r²SCAN run on amorphous Si65Al30Sr5 oxide (remark: a learned potential made the glass) finished: calculated gap with tail states = 4.938 eV